Q: What does r²SCAN give for monoclinic NaCH₂ON₅·2H₂O in C2/c, No. 15?
A: The unit cell volume is 1254 Å³, the number of atoms in the cell is 128 and the volume per atom is 9.800 Å³.

Q: What does PBEsol give for trigonal Ga₂Rh₂Ge in P3̄m1, No. 164?
A: The unit cell volume is 76.95 Å³ and the number of formula units Z is 1.

Task: estimate the MACE-MPA-0 (machine-learned potential) result for trigonal ordered CuIn₀.₅Al₀.₅O₂ in P3̄m1, No. 164.
Answer: unit cell volume (8 atoms) 98.16 Å³ and volume per atom 12.27 Å³

Task: estimate the PBE result for InAgO in Cmme.
Answer: unit cell volume (Z = 4) 249.1 Å³ and volume per atom 20.76 Å³

Task: estimate the PBEsol result for Mg2HfAu2Ga2 in R-3m.
Answer: unit cell volume (hexagonal axes) 387.3 Å³ and number of atoms in the cell 21

Q: What does r2SCAN+rVV10 give for tetragonal Co₃Ni₂Rh in P4/mmm, No. 123?
A: The unit cell volume is 67.68 Å³, the number of formula units Z is 1 and the volume per atom is 11.28 Å³.

Q: What does MACE-MPA-0 (machine-learned potential) give for tetragonal RuKF₂Cl₂ in P4/mmm, No. 123?
A: The unit cell volume (6 atoms) is 130.5 Å³.

Task: estimate the r²SCAN result for monoclinic TaLaSe₃ in C2/m, No. 12.
Answer: unit cell volume 488.4 Å³, number of formula units Z 4 and volume per atom 24.42 Å³

Q: What does r²SCAN give for ScHf2CN2 in Pmma?
A: The unit cell volume is 283.7 Å³, the number of formula units Z is 4 and the volume per atom is 11.82 Å³.

Task: estimate the r²SCAN result for trigonal Sn₃Ni₂Co₄Fe₃ in P3̄m1, No. 164.
Answer: unit cell volume (12 atoms) 159.8 Å³

Task: estimate the r²SCAN result for zinc-blende BeS.
Answer: unit cell volume (8 atoms) 115.7 Å³

Q: What does r²SCAN give for orthorhombic Ru₄FeTa₃ in Pmmm, No. 47?
A: The unit cell volume is 120.8 Å³ and the number of formula units Z is 1.

Q: What does r2SCAN+U give for Ba3CuPtO6 in C2/c?
A: The unit cell volume (44 atoms) is 689.9 Å³.

Task: estimate the r²SCAN result for rhombohedral HfMnO₃ in R3̄, No. 148.
Answer: unit cell volume (hexagonal axes) 363.6 Å³ and number of atoms in the cell 30

Task: estimate the SevenNet-0 (machine-learned potential) result for monoclinic VTa₄B₆ in P2/m, No. 10.
Answer: unit cell volume (11 atoms) 114.9 Å³

Q: What does HSE06 give for trigonal AlGa₂P₂As in P3̄m1, No. 164?
A: The unit cell volume is 103.3 Å³ and the number of atoms in the cell is 6.